Calculated properties

FeCoPt2O6 (space group #65) by GGA-PBEsol → volume of the unit cell 210.4 Å³, number of atoms in the cell 20, volume per atom 10.52 Å³
Li2Cd3SiSb4 (space group I-42m) by r2SCAN meta-GGA → volume of the unit cell 547.4 Å³, number of formula units Z 2
ferric bromide (space group #148) by r2SCAN+U+rVV10 → volume of the unit cell (hexagonal axes, 24 atoms) 659.3 Å³
elpasolite Cs2LiLaI6 by BLYP → volume of the unit cell (40 atoms) 2016 Å³
NiSnBi2 (space group #156) by GGA-PBEsol → volume of the unit cell (Z = 1) 120.7 Å³
Ni6BC2 (space group P-62m) by DFT-LDA → volume of the unit cell (9 atoms) 74.29 Å³, volume per atom 8.254 Å³
TbHoAl4 (space group F-43m) by r2SCAN meta-GGA → volume of the unit cell (24 atoms) 480.0 Å³, volume per atom 20.00 Å³
Mg2Ir2Al (space group Immm) by r2SCAN meta-GGA → volume of the unit cell (Z = 2) 167.7 Å³
zinc-blende ZnO by GGA-PBE → volume of the unit cell 98.56 Å³, number of formula units Z 4
In2AlN3 (space group #36) by r2SCAN meta-GGA → volume of the unit cell 326.2 Å³, number of formula units Z 4, volume per atom 13.59 Å³
PtO (space group P42/mmc) by GGA-PBEsol → volume of the unit cell 50.66 Å³, number of formula units Z 2
AgNaIn2Te4 (space group #42) by BEEF-vdW → volume of the unit cell (32 atoms) 1217 Å³